According to r²SCAN+rVV10, SrBi₃ [C2/m] has a permittivity at 633 nm (ε1) of 4.2 and a permittivity at 633 nm (ε2) of 29. At the r²SCAN level, Sr2In3Sn3 [Pmmm] shows a permittivity at 633 nm (ε1) of -21 and a permittivity at 633 nm (ε2) of 17. According to r²SCAN, Sc₅Ni₂Pd [I4/mcm] has a permittivity at 633 nm (ε1) of -2.9 and a permittivity at 633 nm (ε2) of 15. At the r²SCAN level, Y2Ni4PdGa3 [P-4m2] shows a permittivity at 633 nm (ε1) of -5.9 and a permittivity at 633 nm (ε2) of 17. According to r²SCAN, Ca₂Au₃Ga₅ [Ibam] has a permittivity at 633 nm (ε1) of -8.2 and a permittivity at 633 nm (ε2) of 15. At the r²SCAN level, ScZr₂NbO [P4/mmm] shows a permittivity at 633 nm (ε1) of -5.6 and a permittivity at 633 nm (ε2) of 23. At the r²SCAN level, La₃Y₂In₃ [Immm] shows a permittivity at 633 nm (ε1) of -3.5 and a permittivity at 633 nm (ε2) of 23. According to r²SCAN, RbPbMoO5 [C2/c] has a permittivity at 633 nm (ε1) of 2.8 and a permittivity at 633 nm (ε2) of 0.07.